Calculated properties

| crystal | symmetry | case | functional | remark | result |
|---|---|---|---|---|---|
| Pt5Pd3 | P4/mmm | - | DFT-r2SCAN | - | lattice constant a 2.776 Å; lattice constant c 15.68 Å |
| CuNbP<sub>2</sub> | Pnma | - | DFT-r2SCAN | - | interband ε2 (3 eV) 16; interband ε2 (5 eV) 13 |
| BeMgS<sub>2</sub> | I-42d | Be-site Li (Li<sub>Be</sub>) | r2SCAN with HSE06 band edges | further charges may be stable | transition level above valence band (0/-1) 1.04 eV; transition level below conduction band (0/-1) 3.14 eV |
| P4/mmm TaRu(101) on Fd-3m Ge(100) | - | - | r2SCAN+rVV10 | this method failed a lab check: work of separation | work of separation 2.70 J/m² |
| PdCu2Zn | I-4m2 | - | DFT-r2SCAN | - | plasma frequency 7.62 eV; rms Fermi velocity 10.7 ×10⁵ m/s; resistivity times mean free path 9.21 ×10⁻¹⁶ Ω m²; lowest plasma frequency 6.87 eV; highest plasma frequency 8.93 eV; resistivity times mean free path along best axis 6.87 ×10⁻¹⁶ Ω m² |
| KCuGa2Cl8 | P-3 | - | r2SCAN+rVV10 | - | quadrupole coupling size (Cu) 3.50 MHz; highest NQR line (Cu) 1.75 MHz; field gradient Vzz (Ga) -0.098 ×10²¹ V/m²; field gradient's asymmetry (Ga) 0.00; quadrupole coupling size (Ga) 0.403 MHz; highest NQR line (Ga) 0.202 MHz |
| Sn<sub>5</sub>Ni<sub>5</sub>NbZr<sub>4</sub> | R3m | - | DFT-r2SCAN | - | nearest neighbours (Nb–Ni) 2.54 Å; nearest neighbours (Ni–Sn) 2.54 Å; nearest neighbours (Zr–Ni) 2.63 Å |
| IrNi<sub>2</sub>Fe | P4/mmm | - | DFT-r2SCAN | - | elastic constant (C11) 306 GPa; elastic constant (C12) 217 GPa; elastic constant (C13) 180 GPa; elastic constant (C33) 342 GPa; elastic constant (C44) 149 GPa; elastic constant (C66) 181 GPa |
| SiSF<sub>8</sub> | R3 | - | DFT-HSE06 | - | theoretical least direct gap 7.15 eV |
| Sm2Zr2O7 | Fd-3m | - | r2SCANh | 4f levels left out | theoretical band gap 4.7 eV |
| C<sub>17</sub>H<sub>11</sub>N<sub>3</sub>O<sub>3</sub> | P2<sub>1</sub> | - | r2SCAN+rVV10 | - | electrons per atom (filled shells, N 2p) 3.3; band centre from the valence band top (filled shells, N 2p) -4.23 eV |
| Mg<sub>8</sub>LaSb<sub>6</sub> | R-3 | - | r2SCAN+rVV10 | - | plasma frequency 2.39 eV; rms Fermi velocity 5.86 ×10⁵ m/s; resistivity times mean free path 52.0 ×10⁻¹⁶ Ω m²; lowest plasma frequency 0.67 eV; highest plasma frequency 2.89 eV; resistivity times mean free path along best axis 35.7 ×10⁻¹⁶ Ω m² |
| Sn<sub>2</sub>NbTa<sub>4</sub> | R-3m | - | DFT-r2SCAN | - | electrons per atom (filled shells, Ta 5d) 4.1; band centre from the Fermi level (filled shells, Ta 5d) -2.17 eV; electrons per atom (filled shells, Nb 4d) 4.5; band centre from the Fermi level (filled shells, Nb 4d) -2.26 eV; electrons per atom (filled shells, Sn 5s) 1.2; band centre from the Fermi level (filled shells, Sn 5s) -8.69 eV |
| NaAg2GeF8 | P2/m | - | DFT-HSE06 | - | theoretical least direct gap 1.28 eV |
| ZnCoZr<sub>3</sub> | C2/m | - | DFT-r2SCAN | - | electrons per atom (filled shells, Zr 4d) 3.2; band centre from the Fermi level (filled shells, Zr 4d) -1.68 eV; electrons per atom (filled shells, Co 3d) 7.9; band centre from the Fermi level (filled shells, Co 3d) -2.11 eV; electrons per atom (filled shells, Zn 3d) 9.9; band centre from the Fermi level (filled shells, Zn 3d) -7.18 eV |
| IrMg<sub>3</sub>Sc<sub>3</sub>Ge<sub>2</sub> | P-62m | - | DFT-r2SCAN | - | electrons per atom (filled shells, Ge 4p) 3.8; band centre from the Fermi level (filled shells, Ge 4p) -2.35 eV |
| ZnNi<sub>27</sub>Si<sub>26</sub> | Pm-3m | - | DFT-r2SCAN | - | bulk modulus 200 GPa |
| CuPdCo | P4/nmm | - | DFT-r2SCAN | - | plasma frequency 5.57 eV; rms Fermi velocity 4.68 ×10⁵ m/s; resistivity times mean free path 10.3 ×10⁻¹⁶ Ω m²; lowest plasma frequency 5.56 eV; highest plasma frequency 5.60 eV; resistivity times mean free path along best axis 9.75 ×10⁻¹⁶ Ω m² |
| V<sub>3</sub>Nb<sub>2</sub>As<sub>2</sub> | C2/m | - | DFT-r2SCAN | - | formation energy -0.5 eV per atom |
| NaLaCdBr6 | P-31c | - | r2SCAN+rVV10 | - | energy above hull 66 meV/atom; cohesive energy 3.44 eV/atom; density 4.31 g/cm³ |
| SnPb<sub>3</sub>SSe<sub>3</sub> | Cm | - | RS-DDH+SOC | - | theoretical band gap 0.4 eV |
| ZrCu<sub>3</sub>Cs<sub>2</sub>F<sub>12</sub> | P2<sub>1</sub>/m | - | DFT-HSE06 | - | theoretical least direct gap 4.15 eV |
| Sc3FeIn3Ge2 | P-62m | - | DFT-r2SCAN | - | states at the Fermi level per eV per atom of its element (Sc 3d) 0.60; states at the Fermi level per eV per atom of its element (Fe 3d) 1.54; states at the Fermi level per eV per atom of its element (In 5s) 0.024; states at the Fermi level per eV per atom of its element (In 5p) 0.14; states at the Fermi level per eV per atom of its element (Ge 4s) 0.004; states at the Fermi level per eV per atom of its element (Ge 4p) 0.053 |
| Hf<sub>3</sub>NaS<sub>6</sub> | P-3m1 | - | r2SCAN+rVV10 | - | theoretical band gap 0.0 eV |